DFT results

crystal	symmetry	system	functional	remark	top optical phonon [cm⁻¹]
cubic rubidium auride	Fm-3m	lattice fixed to that of CsAu	optPBE-vdW	without LO-TO splitting	52